First-principles data

compound & symmetry & theory & magnetic moment [μB per formula unit] \\
\hline
FeAl3Si2 & I4cm & r²SCAN & 0.00 \\